Calculated properties

CsSrH2F (P4/mmm, #123), at 1 gigapascals by PET-MAD-S 1.6 (machine-learned potential) → wavenumber of the lowest-lying optical phonon at the Brillouin zone centre (negative if imaginary) 50.56 1/cm